Computed values

CuFe2SnC2O4F12 (space group C2/c); r2SCAN+rVV10; unit-cell volume 1181 Å³; number of formula units Z 4
wurtzite cadmium(II) selenide; DFT-LDA; conventional cell volume 108.3 Å³; number of atoms in the cell 4
Al2SbAs (space group P4/mmm, no. 123); GGA-PBEsol; unit cell volume 82.75 Å³; number of atoms in the cell 4
lead zirconium oxide (space group P4mm, no. 99); SevenNet-0 (machine-learned potential); unit cell volume 76.13 Å³; number of formula units Z 1
Tm5Pd2Bi (space group I4/mcm); r²SCAN; volume of the unit cell 794.2 Å³; number of formula units Z 4
Sc10O6Se9 (space group C2/m, no. 12); r2SCAN+rVV10; unit cell volume (50 atoms) 888.5 Å³
RuLaSrBaO6 (space group F-43m, no. 216); r²SCAN (remark: not the ground state); unit-cell volume (Z = 4) 620.7 Å³
TiZrP2O (space group C2/m, no. 12); r²SCAN; conventional cell volume (20 atoms) 346.8 Å³
PbMnTiO4 (space group I4mm); rev-vdW-DF2; cell volume V 177.3 Å³; number of formula units Z 2; volume per atom 12.67 Å³
stannite Cu2CdSnSe4 (space group I-42m); r²SCAN; unit-cell volume 392.8 Å³; number of formula units Z 2
Pb4C3Ge (space group P3m1, no. 156); rev-vdW-DF2; unit-cell volume (Z = 1) 175.6 Å³
Tl4Os7ThPr22 (space group P63mc, no. 186); r²SCAN; unit cell volume (68 atoms) 2003 Å³; volume per atom 29.46 Å³
Mo2NbSe2Te4 (space group P3m1, no. 156); r2SCAN+rVV10; conventional cell volume (9 atoms) 226.6 Å³
rock-salt caesium fluoride; r²SCAN; unit cell volume 217.5 Å³; number of atoms in the cell 8
RuLaRbCsO6 (space group F-43m, no. 216); MACE-MPA-0 (machine-learned potential); volume of the conventional unit cell (40 atoms) 654.0 Å³; volume per atom 16.35 Å³
SnCu2Te3 (space group Cmc21, no. 36); MACE-MPA-0 (machine-learned potential); unit cell volume (Z = 4) 708.6 Å³
Al4CuCoTi4 (space group Amm2, no. 38); DFT-LDA; unit-cell volume 281.2 Å³; number of formula units Z 2
ReNb2B2 (space group P4/mbm, no. 127); GGA-PBEsol; unit cell volume 118.0 Å³; number of atoms in the cell 10
rock-salt rubidium hydride; PET-OMAD-S (machine-learned potential); volume of the unit cell 208.9 Å³; number of formula units Z 4
GaInHf4 (space group C2/m, no. 12); PET-OMat-S (machine-learned potential); volume of the conventional unit cell 252.6 Å³; number of formula units Z 2
Gd3SbO3 (space group C2/m, no. 12); r²SCAN; unit cell volume 540.4 Å³; number of atoms in the cell 28; volume per atom 19.30 Å³
BiScSe3 (space group Cm, no. 8); r2SCAN+D3(BJ)-ATM; unit cell volume 265.4 Å³; number of atoms in the cell 10
barium diazide (space group P21/m, no. 11); PET-OMAD-S (machine-learned potential); unit cell volume (14 atoms) 222.6 Å³
magnesium sulphide (space group P63mc, no. 186); GGA-PBEsol; conventional cell volume (Z = 8) 360.8 Å³; volume per atom 22.55 Å³
CrLaF6 (space group R-3, no. 148); r²SCAN; unit cell volume (hexagonal axes) 282.5 Å³; number of atoms in the cell 24
rubidium lead trichloride (space group Cmcm, no. 63); r2SCAN+rVV10; unit cell volume (Z = 4) 620.4 Å³; volume per atom 31.02 Å³
normal spinel magnesium orthostannate; MACE-MPA-0 (machine-learned potential); cell volume 650.8 Å³; number of atoms in the cell 56
InSbTe3 (space group Cm, no. 8); GGA-PBEsol; cell volume V 361.7 Å³; number of formula units Z 2
SnInPt (space group F-43m, no. 216); GGA-PBEsol; unit cell volume (Z = 4) 262.6 Å³
nickel (space group Fm-3m, no. 225); revPBE; cell volume 44.48 Å³; number of atoms in the cell 4
CsRbHg2SbP (space group P-3m1); PET-OMat-S (machine-learned potential); conventional cell volume 442.6 Å³; number of atoms in the cell 12; volume per atom 36.89 Å³
WBiSbO6 (space group C2, no. 5); r²SCAN; unit-cell volume (36 atoms) 508.7 Å³